Computed values

Calculations on Ca2Rh5Si4 (Fmmm) with r2SCAN yield a nearest neighbours (Rh–Si) of 2.34 Å and a nearest neighbours (Ca–Si) of 3.22 Å. With r2SCAN, we obtain for LaMg2Au2Zn2 (R-3m) a unscreened plasma energy of free electrons of 5.30 eV, a least unscreened plasma energy over polarisations of 4.23 eV, a lowest plasmon of 11.11 eV, a plasmonic quality −ε1/ε2 at 633 nm of 0.49, a sunlight absorbed by an opaque piece of 35 % and a daylight through a 10 nm film of 37 %. Calculations on ZrTeS (Pm) with r2SCAN+rVV10 yield an energy of formation of -1.29 eV per atom. Calculations on C on the O site (CO) in AgIr(SO4)2 (C2/m, monoclinic) (Wyckoff 8j, x = 0.02, y = 0.26, z = 0.29) with DD-RSH-CAM yield a transition level above valence band (+1/0) of 1.49 eV, a transition level below conduction band (+1/0) of 4.39 eV, a transition level above valence band (0/-1) of 3.39 eV, a transition level below conduction band (0/-1) of 2.49 eV, a transition level above valence band (-1/-2) of 5.63 eV and a transition level below conduction band (-1/-2) of 0.25 eV. Calculations on C8H6N2O2Se4 (P-1, triclinic) (+1.6% (100) biaxial strain) with r2SCAN+D3(BJ) yield a hole mass (harmonic mean over directions) of 0.529 m_e, an energy relative to the unstrained cell of 0.248 meV/atom and a mean in-plane stress, positive in tension of 0.142 GPa. With r2SCAN, we obtain for CaVMnP2 (I-4m2, tetragonal) a unscreened plasma energy of free electrons of 2.27 eV, a least unscreened plasma energy over polarisations of 1.88 eV, a lowest plasmon of 6.39 eV, a sunlight absorbed by an opaque piece of 58 %, a daylight through a 10 nm film of 33 % and a width of hyperbolic range of 0.00 eV. With PBEsol, we obtain for a neutral Si-on-Mn antisite defect (SiMn) in MnAlSi (Pnma, orthorhombic) (relative to the pure elements, supercell of 24 atoms) a defect formation energy of 4.29 eV. With r2SCAN+rVV10, we obtain for FrK3S2 (Pmc2_1, orthorhombic) a volume of 32.7 Å³ per atom. Calculations on a (102) slab of AgZn2InSe4 (I-42m, tetragonal) with r2SCAN+rVV10 yield a surface energy of 0.50 J/m². With r2SCAN, we obtain for ScMgZn6 (Amm2, orthorhombic) (remark: metallic, and in good metals electrons carry most of the heat) a bulk over shear modulus of 3.10, a longitudinal sound speed of 4.35 km/s, a transverse sound speed of 2.07 km/s, a mean sound speed of 2.32 km/s, a Debye temperature of 275 K and a minimum lattice thermal conductivity of 0.74 W/(m K). With r2SCAN, we obtain for Sr2Rh3PtSn4 (P-4m2, tetragonal) a states at the Fermi level of 0.71 per eV per atom. Calculations on Pt3ZnPbSb (P1, triclinic) with r2SCAN yield a density of states within about 0.4 eV of the Fermi level of 0.345 states/eV per atom and an energy relative to the Amm2 order of -5.983 meV/atom.